Calculated properties

Au3N in Pm-3m
functional: MACE-MPA-0 (machine-learned potential)
volume of the conventional unit cell (Z = 1): 80.69 Å³

Ag2CdSiS3Se in Cm
functional: MACE-MPA-0 (machine-learned potential)
volume of the conventional unit cell (Z = 2): 382.1 Å³
volume per atom: 23.88 Å³

CaBiS2Cl in C2/m
functional: r2SCAN
volume of the conventional unit cell: 535.1 Å³
number of formula units Z: 4

Ba2RuTaO6 in P4/mmm
functional: MACE-MPA-0 (machine-learned potential)
volume of the conventional unit cell (Z = 1): 140.2 Å³

SrCaSn2O6 in P4/mmm
functional: PBEsol
volume of the conventional unit cell: 132.2 Å³
number of atoms in the cell: 10

AgCuZn in Imma
functional: PET-OMAD-S (machine-learned potential)
volume of the conventional unit cell (12 atoms): 181.3 Å³

Ag3CrBr2Cl6 in C2/m
functional: r2SCAN+U
volume of the conventional unit cell (24 atoms): 572.4 Å³

ScIr2Ga4 in R-3m
functional: r2SCAN
volume of the conventional unit cell (hexagonal axes, Z = 3): 336.4 Å³